| crystal | space group | method | result |
|---|---|---|---|
| triclinic Ca₂FeWO₆ | P1 | r2SCAN+U | electron effective mass m_n* (density of states) 6.6 m₀; CB effective density of states at 300 K 4.2e+20 per cm³; spacing of the two lowest conduction bands in the spin channel of the CBM 0.03 eV; effective mass (holes) 8.7 m₀; density-of-states mass m_d* for holes 8.8 m₀; N_V (300 K) 6.5e+20 per cm³ |
| orthorhombic RbLiMo₃O₁₀ | Pnma | r2SCAN meta-GGA | electron effective mass m_n* (density of states) 9.9 m₀; CB effective density of states at 300 K 7.9e+20 per cm³; CB1–CB2 separation 0.00 eV; effective mass (holes) 6.3 m₀; density-of-states mass m_d* for holes 5.3 m₀; N_V (300 K) 3e+20 per cm³ |
| monoclinic CuAu₂F₈ | P2₁/c | r2SCAN meta-GGA | electron effective mass m_n* (density of states) 9.2 m₀; CB effective density of states at 300 K 7e+20 per cm³; spacing of the two lowest conduction bands in the spin channel of the CBM 0.00 eV; energy separation to the opposite-spin conduction band minimum 0.72 eV; effective mass (holes) 15 m₀; density-of-states mass m_d* for holes 7.4 m₀ |
| Ba7Cl2F12 | P-6 | r2SCAN meta-GGA | electron effective mass m_n* (density of states) 0.68 m₀; CB effective density of states at 300 K 1.4e+19 per cm³; CB1–CB2 separation 0.69 eV; effective mass (holes) 8.4 m₀; density-of-states mass m_d* for holes 8.6 m₀; N_V (300 K) 6.3e+20 per cm³ |
| orthorhombic Mg₂InNbN₄ | Pmn2₁ | r2SCAN meta-GGA | electron effective mass m_n* (density of states) 1.6 m₀; CB effective density of states at 300 K 4.9e+19 per cm³; CB1–CB2 separation 0.96 eV; effective mass (holes) 2.9 m₀; density-of-states mass m_d* for holes 5.9 m₀; N_V (300 K) 3.6e+20 per cm³ |
| cubic Cs₄CaHg₃F₁₂ | Im3̄m | r2SCAN meta-GGA | electron effective mass m_n* (density of states) 0.53 m₀; CB effective density of states at 300 K 9.7e+18 per cm³; CB1–CB2 separation 2.32 eV; effective mass (holes) 0.89 m₀; density-of-states mass m_d* for holes 0.87 m₀; N_V (300 K) 2e+19 per cm³ |
| triclinic C₁₆H₁₂O₂S | P1̄ | r2SCAN+rVV10 | electron effective mass m_n* (density of states) 4.8 m₀; CB effective density of states at 300 K 2.6e+20 per cm³; CB1–CB2 separation 0.23 eV; effective mass (holes) 9.0 m₀; density-of-states mass m_d* for holes 9.4 m₀; N_V (300 K) 7.3e+20 per cm³ |
| K2LiPaO4 | P2/m | r2SCAN meta-GGA | electron effective mass m_n* (density of states) 5.3 m₀; CB effective density of states at 300 K 3.1e+20 per cm³; CB1–CB2 separation 0.36 eV; effective mass (holes) 3.9 m₀; density-of-states mass m_d* for holes 6.5 m₀; N_V (300 K) 4.1e+20 per cm³ |
| triclinic K₂Co(SeO₄)₂·2H₂O | P1̄ | r2SCAN+U | electron effective mass m_n* (density of states) 0.59 m₀; CB effective density of states at 300 K 1.2e+19 per cm³; spacing of the two lowest conduction bands in the spin channel of the CBM 0.14 eV; effective mass (holes) 26 m₀; density-of-states mass m_d* for holes 16 m₀; N_V (300 K) 1.7e+21 per cm³ |
| C6H4F2 | P21/c | r2SCAN+rVV10 | electron effective mass m_n* (density of states) 7.8 m₀; CB effective density of states at 300 K 5.5e+20 per cm³; CB1–CB2 separation 0.00 eV; effective mass (holes) 6.1 m₀; density-of-states mass m_d* for holes 13 m₀; N_V (300 K) 1.2e+21 per cm³ |
| monoclinic KLa₂OsO₆ | P2₁/c | r2SCAN meta-GGA | electron effective mass m_n* (density of states) 5.4 m₀; CB effective density of states at 300 K 3.1e+20 per cm³; spacing of the two lowest conduction bands in the spin channel of the CBM 0.03 eV; effective mass (holes) 13 m₀; density-of-states mass m_d* for holes 11 m₀; N_V (300 K) 8.6e+20 per cm³ |
| RbF·H2O | Pnma | r2SCAN meta-GGA | electron effective mass m_n* (density of states) 0.51 m₀; CB effective density of states at 300 K 9.1e+18 per cm³; CB1–CB2 separation 2.00 eV; effective mass (holes) 18 m₀; density-of-states mass m_d* for holes 18 m₀; N_V (300 K) 1.9e+21 per cm³ |
| NaY(SO4)2 | P21/m | r2SCAN meta-GGA | electron effective mass m_n* (density of states) 6.6 m₀; CB effective density of states at 300 K 4.3e+20 per cm³; CB1–CB2 separation 0.00 eV; effective mass (holes) 5.3 m₀; density-of-states mass m_d* for holes 10 m₀; N_V (300 K) 8.4e+20 per cm³ |
| orthorhombic YCuMgSe₃ | Cmcm | r2SCAN meta-GGA | electron effective mass m_n* (density of states) 1.4 m₀; CB effective density of states at 300 K 4.4e+19 per cm³; CB1–CB2 separation 0.00 eV; effective mass (holes) 0.74 m₀; density-of-states mass m_d* for holes 1.0 m₀; N_V (300 K) 2.7e+19 per cm³ |
| Gd2O2Se | P-3m1 | r2SCAN meta-GGA | electron effective mass m_n* (density of states) 0.90 m₀; CB effective density of states at 300 K 2.2e+19 per cm³; spacing of the two lowest conduction bands in the spin channel of the CBM 0.50 eV; effective mass (holes) 0.88 m₀; density-of-states mass m_d* for holes 2.1 m₀; N_V (300 K) 7.8e+19 per cm³ |
| monoclinic RbLa(SO₄)₂ | P2/c | r2SCAN meta-GGA | electron effective mass m_n* (density of states) 49 m₀; CB effective density of states at 300 K 8.5e+21 per cm³; CB1–CB2 separation 0.00 eV; effective mass (holes) 19 m₀; density-of-states mass m_d* for holes 17 m₀; N_V (300 K) 1.8e+21 per cm³ |